DFT results

crystal  space group  case  functional  result
HfCo2B2  I4/mmm  (100) surface, 3.4 Å film  GGA-PBEsol  average DOS within approximately ±0.2 eV of the Fermi level 1.061 states/eV per atom
rhombohedral Pd3Se2  R32  at 2.5 GPa  r²SCAN  average DOS within approximately ±0.2 eV of the Fermi level 0.354 states/eV per atom
CdHgMn2Te4  P3m1  on the lattice of CdHgZn2Te4  GGA-PBEsol  average DOS within approximately ±0.2 eV of the Fermi level 0.316 states/eV per atom; spin polarization near the Fermi level -73.62 %; highest spin magnetic moment among all atomic sites 4.356 μ_B
tetragonal CuLi2  P4/mmm  on the lattice of Ag2Cu  r2SCAN+SOC  average DOS within approximately ±0.2 eV of the Fermi level 0.358 states/eV per atom